{"formula": "HfZrN2Se", "sg": "C2/m", "xc": "HSE06", "mean atomic volume [Å³ per atom]": 15.1}
{"formula": "Zr7Sc", "sg": "Immm", "xc": "r2SCAN with the coupling to phonons", "r2SCAN electronic specific heat coefficient γ, including any spin-orbit correction [mJ/(mol K²)]": 12.88}